First-principles data

crystal  space group  theory  result
C2H2ClN3  Pca21  r2SCAN+rVV10  avg. Bader vol. (C) 7.3 Å³; avg. Bader vol. (H) 3.9 Å³; avg. Bader vol. (N) 14.3 Å³; avg. Bader vol. (Cl) 28.0 Å³
intermetallic MgTi5In2  Amm2, orthorhombic  r2SCAN meta-GGA  avg. Bader vol. (Mg) 6.4 Å³; avg. Bader vol. (Ti) 16.5 Å³; avg. Bader vol. (In) 31.3 Å³
CrOF  Cmcm, orthorhombic  r2SCAN+U+rVV10  avg. Bader vol. (Cr) 7.9 Å³; avg. Bader vol. (O) 12.1 Å³; avg. Bader vol. (F) 15.0 Å³
BaSr2Ga2Al3  P63/mmc  r2SCAN meta-GGA  avg. Bader vol. (Ba) 30.3 Å³; avg. Bader vol. (Sr) 20.5 Å³; avg. Bader vol. (Ga) 35.5 Å³; avg. Bader vol. (Al) 22.4 Å³
RbThBS4  P21/m, monoclinic  r2SCAN meta-GGA  avg. Bader vol. (Rb) 28.7 Å³; avg. Bader vol. (Th) 20.3 Å³; avg. Bader vol. (B) 3.9 Å³; avg. Bader vol. (S) 29.3 Å³
Ca2GdMoO6 (calcium gadolinium molybdenum oxide)  P21/c, monoclinic  r2SCAN+U  avg. Bader vol. (Ca) 11.9 Å³; avg. Bader vol. (Gd) 14.2 Å³; avg. Bader vol. (Mo) 9.3 Å³; avg. Bader vol. (O) 14.0 Å³
SnGe2I6  C2/m, monoclinic  r2SCAN+rVV10  avg. Bader vol. (Sn) 24.6 Å³; avg. Bader vol. (Ge) 19.5 Å³; avg. Bader vol. (I) 45.5 Å³
RbCaUI6 (rubidium calcium uranium iodide)  P-31c, trigonal  r2SCAN+U  avg. Bader vol. (Rb) 31.9 Å³; avg. Bader vol. (Ca) 14.8 Å³; avg. Bader vol. (U) 24.5 Å³; avg. Bader vol. (I) 58.3 Å³
Y4ScMg5  P4/mmm  r2SCAN meta-GGA  avg. Bader vol. (Y) 23.7 Å³; avg. Bader vol. (Sc) 19.4 Å³; avg. Bader vol. (Mg) 30.9 Å³
Y2Ni3RuGe4 (yttrium nickel ruthenium germanide)  P-4m2, tetragonal  r2SCAN meta-GGA  avg. Bader vol. (Y) 14.9 Å³; avg. Bader vol. (Ni) 14.5 Å³; avg. Bader vol. (Ru) 19.1 Å³; avg. Bader vol. (Ge) 17.1 Å³
Fr2GdF6 (francium gadolinium fluoride)  P-62m, hexagonal  r2SCAN meta-GGA  avg. Bader vol. (Fr) 36.1 Å³; avg. Bader vol. (Gd) 13.8 Å³; avg. Bader vol. (F) 15.0 Å³
Sr4Rh7P6  Im-3m  r2SCAN meta-GGA  avg. Bader vol. (Sr) 15.7 Å³; avg. Bader vol. (Rh) 18.2 Å³; avg. Bader vol. (P) 18.6 Å³
intermetallic Ag8Ga6Sn  R-3, rhombohedral  r2SCAN meta-GGA  avg. Bader vol. (Ag) 19.1 Å³; avg. Bader vol. (Ga) 17.1 Å³; avg. Bader vol. (Sn) 25.3 Å³
intermetallic Pd4AgAu  Cmmm, orthorhombic  r2SCAN meta-GGA  avg. Bader vol. (Pd) 15.4 Å³; avg. Bader vol. (Ag) 14.7 Å³; avg. Bader vol. (Au) 17.8 Å³
KHIF  Cm  r2SCAN+rVV10  avg. Bader vol. (K) 21.2 Å³; avg. Bader vol. (H) 1.8 Å³; avg. Bader vol. (I) 54.8 Å³; avg. Bader vol. (F) 17.4 Å³
Ni15Al4Ge (nickel aluminum germanide)  P4/mmm, tetragonal  r2SCAN meta-GGA  avg. Bader vol. (Ni) 12.5 Å³; avg. Bader vol. (Al) 5.0 Å³; avg. Bader vol. (Ge) 12.3 Å³
V2O3F3  P1, triclinic  r2SCAN+U  avg. Bader vol. (V) 6.7 Å³; avg. Bader vol. (O) 14.6 Å³; avg. Bader vol. (F) 13.5 Å³
CaCuP (calcium copper phosphide)  P63/mmc, hexagonal  r2SCAN meta-GGA  avg. Bader vol. (Ca) 13.1 Å³; avg. Bader vol. (Cu) 16.1 Å³; avg. Bader vol. (P) 25.7 Å³
LaMg4Ag2  Cmmm  r2SCAN meta-GGA  avg. Bader vol. (La) 25.7 Å³; avg. Bader vol. (Mg) 14.9 Å³; avg. Bader vol. (Ag) 40.0 Å³
TiVMoO6 (titanium vanadium molybdenum oxide)  P42nm, tetragonal  r2SCAN+U  avg. Bader vol. (Ti) 6.9 Å³; avg. Bader vol. (V) 7.7 Å³; avg. Bader vol. (Mo) 9.4 Å³; avg. Bader vol. (O) 12.0 Å³
TaNb6Rh2  C2/m  r2SCAN meta-GGA  avg. Bader vol. (Ta) 16.2 Å³; avg. Bader vol. (Nb) 16.2 Å³; avg. Bader vol. (Rh) 20.0 Å³
Ag2NiO2 (silver nickel oxide)  C2/m, monoclinic  r2SCAN meta-GGA  avg. Bader vol. (Ag) 16.1 Å³; avg. Bader vol. (Ni) 7.4 Å³; avg. Bader vol. (O) 10.1 Å³
intermetallic Ca3Rh  Pnma, orthorhombic  r2SCAN meta-GGA  avg. Bader vol. (Ca) 19.6 Å³; avg. Bader vol. (Rh) 59.5 Å³
intermetallic CrAu6Zn  P4/mmm, tetragonal  r2SCAN meta-GGA  avg. Bader vol. (Cr) 11.3 Å³; avg. Bader vol. (Au) 18.6 Å³; avg. Bader vol. (Zn) 11.7 Å³